Computed values

Q: What does PET-OMAD-S (machine-learned potential) give for IrRhPt<sub>10</sub> in I4/mmm ((001) in-plane biaxial strain of +3%, no out-of-plane cell relaxation) (remark: without LO-TO splitting)?
A: The top zone-centre optical mode is 188 cm-1.

Task: estimate the GGA-PBEsol result for BaMg<sub>2</sub>As<sub>2</sub>O<sub>8</sub> in R-3 (remark: without LO-TO splitting).
Answer: top zone-centre optical mode 882 cm-1